First-principles data

NaCd(BF₄)F₂ [C2] by r²SCAN -> per-atom electron population of the occupied Cd(4d) states 10, occupied Cd 4d band centre relative to the VBM -4.98 eV, per-atom electron population of the occupied B(2p) states 0.8, occupied B 2p band centre relative to the VBM -5.35 eV, per-atom electron population of the occupied F(2p) states 5.6, occupied F 2p band centre relative to the VBM -2.53 eV
Y₄InSi [P2₁/m] by r²SCAN -> per-atom electron population of the occupied Si(3p) states 3.2, centroid of the occupied Si 3p PDOS (E_F = 0) -2.28 eV
Ba₂Pd₃In₄Sn [P4̄m2] by r²SCAN -> per-atom electron population of the occupied Ba(5p) states 5.9, centroid of the occupied Ba 5p PDOS (E_F = 0) -13.71 eV, per-atom electron population of the occupied Pd(4d) states 9.4, centroid of the occupied Pd 4d PDOS (E_F = 0) -2.81 eV, per-atom electron population of the occupied In(5s) states 1.3, centroid of the occupied In 5s PDOS (E_F = 0) -5.45 eV
NiPd2Cu3 [P-1] by r²SCAN -> per-atom electron population of the occupied Ni(3d) states 8.8, centroid of the occupied Ni 3d PDOS (E_F = 0) -1.64 eV, per-atom electron population of the occupied Pd(4d) states 9.4, centroid of the occupied Pd 4d PDOS (E_F = 0) -3.00 eV, per-atom electron population of the occupied Cu(3d) states 9.8, centroid of the occupied Cu 3d PDOS (E_F = 0) -2.52 eV
InSn₅ [Cmmm] by r²SCAN -> per-atom electron population of the occupied In(5s) states 1.4, centroid of the occupied In 5s PDOS (E_F = 0) -4.48 eV, per-atom electron population of the occupied In(5p) states 1.7, centroid of the occupied In 5p PDOS (E_F = 0) -4.24 eV, per-atom electron population of the occupied Sn(5s) states 1.7, centroid of the occupied Sn 5s PDOS (E_F = 0) -6.52 eV
Sc₂PTe [P6₃/mmc] by r²SCAN -> per-atom electron population of the occupied Te(5p) states 4.6, centroid of the occupied Te 5p PDOS (E_F = 0) -3.77 eV
ScZrNS [R3m] by r²SCAN -> per-atom electron population of the occupied Sc(3d) states 1.7, centroid of the occupied Sc 3d PDOS (E_F = 0) -3.16 eV, per-atom electron population of the occupied Zr(4d) states 2.6, centroid of the occupied Zr 4d PDOS (E_F = 0) -3.86 eV, per-atom electron population of the occupied N(2p) states 4.1, centroid of the occupied N 2p PDOS (E_F = 0) -5.07 eV
HfAuZn₂ [F4̄3m] by r²SCAN -> per-atom electron population of the occupied Hf(5d) states 3.8, centroid of the occupied Hf 5d PDOS (E_F = 0) -3.12 eV, per-atom electron population of the occupied Au(5d) states 9.5, centroid of the occupied Au 5d PDOS (E_F = 0) -5.94 eV, per-atom electron population of the occupied Zn(3d) states 10, centroid of the occupied Zn 3d PDOS (E_F = 0) -8.03 eV
SrBi₂Nb₂O₉ [Cmc2₁] by r²SCAN -> per-atom electron population of the occupied Bi(6s) states 1.8, occupied Bi 6s band centre relative to the VBM -7.84 eV, per-atom electron population of the occupied Bi(6p) states 1.3, occupied Bi 6p band centre relative to the VBM -3.12 eV, per-atom electron population of the occupied Nb(4d) states 2.5, occupied Nb 4d band centre relative to the VBM -3.66 eV
MgCr₂B₆ [Immm] by r²SCAN -> per-atom electron population of the occupied Cr(3d) states 5.1, centroid of the occupied Cr 3d PDOS (E_F = 0) -2.89 eV, per-atom electron population of the occupied B(2p) states 2.6, centroid of the occupied B 2p PDOS (E_F = 0) -5.06 eV
Cs₃Sr₂CaBr₉ [P3̄m1] by r2SCAN+rVV10 -> per-atom electron population of the occupied Cs(5p) states 6.0, occupied Cs 5p band centre relative to the VBM -6.72 eV, per-atom electron population of the occupied Br(4p) states 5.8, occupied Br 4p band centre relative to the VBM -0.94 eV
InGeIrO₆ [P3̄1c] by r²SCAN -> per-atom electron population of the occupied In(5s) states 0.5, occupied In 5s band centre relative to the VBM -6.46 eV, per-atom electron population of the occupied In(5p) states 0.7, occupied In 5p band centre relative to the VBM -5.06 eV, per-atom electron population of the occupied Ge(4s) states 0.6, occupied Ge 4s band centre relative to the VBM -8.41 eV
Hf₄ZrN₆ [Cmcm] by r²SCAN -> per-atom electron population of the occupied Hf(5d) states 2.2, centroid of the occupied Hf 5d PDOS (E_F = 0) -5.08 eV, per-atom electron population of the occupied Zr(4d) states 2.1, centroid of the occupied Zr 4d PDOS (E_F = 0) -4.84 eV, per-atom electron population of the occupied N(2p) states 4.2, centroid of the occupied N 2p PDOS (E_F = 0) -4.99 eV
Ca3Ag9Al2 [Immm] by r²SCAN -> per-atom electron population of the occupied Ag(4d) states 9.9, centroid of the occupied Ag 4d PDOS (E_F = 0) -5.05 eV, per-atom electron population of the occupied Al(3p) states 2.8, centroid of the occupied Al 3p PDOS (E_F = 0) -2.75 eV
Na₃AuGe₄ [Pmmn] by r²SCAN -> per-atom electron population of the occupied Au(5d) states 9.6, centroid of the occupied Au 5d PDOS (E_F = 0) -5.14 eV, per-atom electron population of the occupied Ge(4s) states 1.6, centroid of the occupied Ge 4s PDOS (E_F = 0) -8.23 eV, per-atom electron population of the occupied Ge(4p) states 2.9, centroid of the occupied Ge 4p PDOS (E_F = 0) -3.20 eV
NbCuSi [P4/nmm] by r²SCAN -> per-atom electron population of the occupied Nb(4d) states 4.5, centroid of the occupied Nb 4d PDOS (E_F = 0) -2.68 eV, per-atom electron population of the occupied Cu(3d) states 9.7, centroid of the occupied Cu 3d PDOS (E_F = 0) -4.14 eV, per-atom electron population of the occupied Si(3p) states 3.1, centroid of the occupied Si 3p PDOS (E_F = 0) -4.15 eV
Li₆CuF₈ [I4/mmm] by r2SCAN+U -> per-atom electron population of the occupied Cu(3d) states 9.1, occupied Cu 3d band centre relative to the VBM -3.47 eV, per-atom electron population of the occupied F(2p) states 5.8, occupied F 2p band centre relative to the VBM -3.47 eV
C9H15N9OZn [Cc] by r2SCAN+rVV10 -> per-atom electron population of the occupied Zn(3d) states 9.9, occupied Zn 3d band centre relative to the VBM -4.66 eV, per-atom electron population of the occupied C(2p) states 2.8, occupied C 2p band centre relative to the VBM -4.68 eV, per-atom electron population of the occupied O(2p) states 4.7, occupied O 2p band centre relative to the VBM -2.71 eV
Pu₂Ir₃Zn [R3̄m] by r²SCAN -> per-atom electron population of the occupied Pu(6d) states 2.6, centroid of the occupied Pu 6d PDOS (E_F = 0) -3.20 eV, per-atom electron population of the occupied Pu(5f) states 5.3, centroid of the occupied Pu 5f PDOS (E_F = 0) -1.31 eV, per-atom electron population of the occupied Ir(5d) states 8.0, centroid of the occupied Ir 5d PDOS (E_F = 0) -2.81 eV
Sc₂ZnIn₃ [Fmmm] by r²SCAN -> per-atom electron population of the occupied Sc(3d) states 2.0, centroid of the occupied Sc 3d PDOS (E_F = 0) -1.51 eV, per-atom electron population of the occupied Zn(3d) states 10, centroid of the occupied Zn 3d PDOS (E_F = 0) -7.69 eV, per-atom electron population of the occupied In(5s) states 1.1, centroid of the occupied In 5s PDOS (E_F = 0) -6.37 eV
Ti₆AlBi₂ [P6̄2m] by r²SCAN -> per-atom electron population of the occupied Bi(6p) states 3.9, centroid of the occupied Bi 6p PDOS (E_F = 0) -3.57 eV
Ba2Cu2TeSeF2 [P4mm] by r²SCAN -> per-atom electron population of the occupied Te(5p) states 5.1, occupied Te 5p band centre relative to the VBM -3.05 eV, per-atom electron population of the occupied Se(4p) states 5.1, occupied Se 4p band centre relative to the VBM -3.37 eV, per-atom electron population of the occupied F(2p) states 5.7, occupied F 2p band centre relative to the VBM -5.83 eV
Y₄GeTe₂Se [P2/m] by r2SCAN+rVV10 -> per-atom electron population of the occupied Te(5s) states 1.6, centroid of the occupied Te 5s PDOS (E_F = 0) -12.53 eV, per-atom electron population of the occupied Te(5p) states 4.6, centroid of the occupied Te 5p PDOS (E_F = 0) -4.15 eV, per-atom electron population of the occupied Se(4p) states 4.6, centroid of the occupied Se 4p PDOS (E_F = 0) -5.06 eV
Mg₄Pt [Pbam] by r²SCAN -> per-atom electron population of the occupied Pt(5d) states 9.5, centroid of the occupied Pt 5d PDOS (E_F = 0) -3.53 eV
Ni₅FeO₄(BO₃)₂ [Pmc2₁] by r2SCAN+U -> per-atom electron population of the occupied O(2p) states 5.1, occupied O 2p band centre relative to the VBM -3.89 eV
ZnAu2(SO4)4 [Fdd2] by r²SCAN -> per-atom electron population of the occupied O(2p) states 4.8, occupied O 2p band centre relative to the VBM -3.20 eV
CaAc₂PtO₆ [P2₁/c] by r²SCAN -> per-atom electron population of the occupied O(2p) states 4.9, occupied O 2p band centre relative to the VBM -2.73 eV
LaMg₂In [F4̄3m] by r²SCAN -> per-atom electron population of the occupied La(5d) states 3.0, centroid of the occupied La 5d PDOS (E_F = 0) -2.11 eV, per-atom electron population of the occupied La(4f) states 0.2, centroid of the occupied La 4f PDOS (E_F = 0) -0.99 eV, per-atom electron population of the occupied In(5s) states 1.3, centroid of the occupied In 5s PDOS (E_F = 0) -5.86 eV
Mn₃Sn₂ [Pnma] by r²SCAN -> per-atom electron population of the occupied Mn(3d) states 5.7, centroid of the occupied Mn 3d PDOS (E_F = 0) -2.86 eV, per-atom electron population of the occupied Sn(5s) states 1.5, centroid of the occupied Sn 5s PDOS (E_F = 0) -7.92 eV, per-atom electron population of the occupied Sn(5p) states 3.2, centroid of the occupied Sn 5p PDOS (E_F = 0) -3.24 eV
BaSr₂Cd₄ [Immm] by r²SCAN -> per-atom electron population of the occupied Ba(5p) states 6.0, centroid of the occupied Ba 5p PDOS (E_F = 0) -14.17 eV, per-atom electron population of the occupied Cd(4d) states 10, centroid of the occupied Cd 4d PDOS (E_F = 0) -9.04 eV
Y₅RhZn₄ [P4/mmm] by r²SCAN -> per-atom electron population of the occupied Y(4d) states 2.4, centroid of the occupied Y 4d PDOS (E_F = 0) -1.85 eV, per-atom electron population of the occupied Rh(4d) states 8.4, centroid of the occupied Rh 4d PDOS (E_F = 0) -2.34 eV, per-atom electron population of the occupied Zn(3d) states 9.9, centroid of the occupied Zn 3d PDOS (E_F = 0) -7.23 eV
Zr₃Pd₃ZnIn₂ [Amm2] by r²SCAN -> per-atom electron population of the occupied In(5s) states 1.1, centroid of the occupied In 5s PDOS (E_F = 0) -6.12 eV, per-atom electron population of the occupied In(5p) states 2.5, centroid of the occupied In 5p PDOS (E_F = 0) -2.68 eV